| Formula | Space group | Case | Theory | Remark | Result |
|---|---|---|---|---|---|
| BaCuAs | P-6m2, No. 187 | mobile holes (h⁺) | r2SCAN + spin-orbit coupling | The undoped crystal's own electrons and holes change the coefficient by 10 μV/K or more up to 10¹⁸ per cm³ at 300 K, up to 10¹⁹ at 600 K and up to 10²⁰ at 900 K, and the second set's often at heavier doping and lower temperature too. Those values hang on the gap, and on giving electrons and holes the same relaxation time. r2SCAN usually makes a gap too narrow. HSE06 gives these bands a gap of 0.55 eV | (S²σ/τ)_max at T = 900 K subject to abs(S) ≥ 100 μV/K 31 ×10¹⁰ W/(m K² s) |
| potassium tetrahydridozincate (K₂ZnH₄) | Pnma, No. 62 | mobile holes (h⁺) | HSE06 + spin-orbit coupling | - | peak τ-scaled power factor σS²/τ at 300 K 9.1 ×10¹⁰ W/(m K² s); peak τ-scaled power factor σS²/τ at 600 K 15 ×10¹⁰ W/(m K² s); peak τ-scaled power factor σS²/τ at 900 K 17 ×10¹⁰ W/(m K² s) |
| AgGaSiO₄ | I-4, No. 82 | mobile holes (h⁺) | r2SCAN + spin-orbit coupling | The holes are so heavy that they may hop rather than move in bands, which the calculation assumes | peak τ-scaled power factor σS²/τ at 300 K 18 ×10¹⁰ W/(m K² s); peak τ-scaled power factor σS²/τ at 600 K 20 ×10¹⁰ W/(m K² s); peak τ-scaled power factor σS²/τ at 900 K 17 ×10¹⁰ W/(m K² s) |
| bismuth oxytelluride (Bi₂O₂Te) | I4/mmm, No. 139 | electron transport | r2SCAN + spin-orbit coupling | The undoped crystal's own electrons and holes change the coefficient by 10 μV/K or more up to 10¹⁹ per cm³ at 300 K, up to 10²⁰ at 600 K and up to 10²⁰ at 900 K, and the second set's often at heavier doping and lower temperature too. Those values, of which some even have their sign reversed, hang on the overlap, and on giving electrons and holes the same relaxation time. r2SCAN can close a real gap. HSE06 gives these bands a gap of 0.05 eV | peak τ-scaled power factor σS²/τ at 300 K 5.9 ×10¹⁰ W/(m K² s); peak τ-scaled power factor σS²/τ at 600 K 17 ×10¹⁰ W/(m K² s); peak τ-scaled power factor σS²/τ at 900 K 31 ×10¹⁰ W/(m K² s) |